Calculated properties

When triclinic MgCrO3 (P-1) is calculated with r2SCAN+U, the elastic constant (C44) is 81.2 GPa, the elastic constant (C55) is 92.8 GPa, the elastic constant (C66) is 110 GPa, the elastic constant (C14) is -1.6 GPa, the elastic constant (C15) is 1.5 GPa and the elastic constant (C16) is -10.8 GPa.
We ran r2SCAN meta-GGA on rhombohedral CuAl2Cr3Se8 (R3m) (at T = 600 K) and found that its frequency below which heat is carried in 100 nm grains (50%) is 57 cm-1 and its frequency below which heat is carried in 100 nm grains (90%) is 121 cm-1.